First-principles data

With r2SCAN, we obtain for CeScSi (space group I4/mmm) (remark: doubtful: the cell isn't fully relaxed) a cell volume V (12 atoms) of 296.9 Å³ and a volume per atom of 24.74 Å³.

Calculations on La₂TiNbO₇ (space group Ama2) with MACE-MPA-0 (machine-learned potential) yield a unit cell volume (Z = 4) of 637.7 Å³.

With N12, we obtain for GaAl₄As₅ (space group Imm2) a conventional cell volume of 446.6 Å³, a number of formula units Z of 2 and a volume per atom of 22.33 Å³.

With PET-OMAD-S (machine-learned potential), we obtain for Ta₆CN₂ (space group P312) a unit cell volume (9 atoms) of 119.2 Å³.

Calculations on Sr4PbS5 (space group I4/mmm) with WC yield a conventional cell volume (20 atoms) of 534.8 Å³.

Calculations on GaBP₂ (space group P-4m2) with HSE06 yield a volume of the unit cell of 62.40 Å³, a number of atoms in the cell of 4 and a volume per atom of 15.60 Å³.

With r²SCAN+rVV10, we obtain for K₂Ti₃O₇ (space group P2₁/m) a cell volume V of 316.6 Å³ and a number of atoms in the cell of 24.

With LDA, we obtain for CaNiGa₄ (space group Cmcm) a cell volume (24 atoms) of 388.6 Å³.

With r2SCAN, we obtain for Ca2Ni3PtGe4 (space group P-4m2) a volume of the conventional unit cell (Z = 1) of 166.1 Å³.

With r2SCAN, we obtain for α-MoO₃ a unit cell volume (16 atoms) of 208.0 Å³.

Calculations on TiS (space group P-6m2) with LDA yield a cell volume (2 atoms) of 28.20 Å³.

Calculations on HfGe2SiO8 (space group Pmmn) with MACE-MPA-0 (machine-learned potential) yield a unit-cell volume (Z = 2) of 239.5 Å³.

Calculations on Cd₅PbSe₆ (space group C2/m) with PET-OMAD-S (machine-learned potential) yield a cell volume of 558.6 Å³ and a number of formula units Z of 2.

With r2SCAN, we obtain for NaHfReH6 (space group P3m1) a cell volume V (Z = 1) of 94.32 Å³.

With r²SCAN+rVV10, we obtain for KMo₂Br₇ (space group Cmcm) a cell volume V of 1159 Å³ and a number of formula units Z of 4.

With r²SCANh, we obtain for Rb4As2S5 (space group Cm) a unit cell volume of 744.0 Å³, a number of atoms in the cell of 22 and a volume per atom of 33.82 Å³.

With r²SCANh, we obtain for CsTlGe₂Te₃ (space group P2₁3) a cell volume of 1057 Å³, a number of formula units Z of 4 and a volume per atom of 37.74 Å³.

With r²SCAN+rVV10, we obtain for C15H15N3O5S (space group P-1) a volume of the unit cell of 730.1 Å³ and a number of formula units Z of 2.

With PBEsol, we obtain for Li₃TaTe₄ (space group P-43m) a unit-cell volume of 276.2 Å³ and a number of atoms in the cell of 8.

With vdW-DF2, we obtain for Pt3Se4Te2 (space group P-3m1) a cell volume V of 238.3 Å³, a number of formula units Z of 1 and a volume per atom of 26.48 Å³.

Calculations on SiO₂ (space group C2) with Vashishta (force field) yield a unit-cell volume (Z = 8) of 405.5 Å³ and a volume per atom of 16.89 Å³.

Calculations on Y₃Ag₂Al (space group P4/mmm) with r2SCAN yield a conventional cell volume (Z = 1) of 142.4 Å³ and a volume per atom of 23.74 Å³.

Calculations on Au₅CuNi₃ (space group Fmm2) with EAM (force field) yield a cell volume of 524.8 Å³ and a number of formula units Z of 4.

Calculations on GaAl₄N₂P₃ (space group I-4m2) with TM yield a unit cell volume (20 atoms) of 311.3 Å³.

With r²SCAN+rVV10, we obtain for C₂H₆Zn (space group P2₁/c) a volume of the conventional unit cell of 162.5 Å³, a number of atoms in the cell of 18 and a volume per atom of 9.028 Å³.

Calculations on MgAl₂ZrN₄ (space group I-4) with r2SCAN yield a conventional cell volume of 194.7 Å³, a number of atoms in the cell of 16 and a volume per atom of 12.17 Å³.

Calculations on AlZn (space group Pmma) with CHGNet 0.3.0 (machine-learned potential) yield a volume of the conventional unit cell (Z = 2) of 63.19 Å³.

Calculations on In₂AlN₂As (space group P3m1) with r2SCAN yield a cell volume (12 atoms) of 209.8 Å³ and a volume per atom of 17.49 Å³.

With r²SCAN-L, we obtain for Na2ZnGe2Se6 (space group I4/mcm) a volume of the conventional unit cell (Z = 4) of 1162 Å³ and a volume per atom of 26.40 Å³.

With HSE06, we obtain for YInOSe₂ (space group P4/nmm) a conventional cell volume of 211.5 Å³, a number of atoms in the cell of 10 and a volume per atom of 21.15 Å³.

Calculations on Y2RuZnB (space group P4/mmm) with PBEsol yield a volume of the conventional unit cell (Z = 1) of 97.71 Å³.

With r2SCAN, we obtain for Ca4Zn2NiO2S5 (space group C2/m) a cell volume of 1059 Å³ and a number of formula units Z of 4.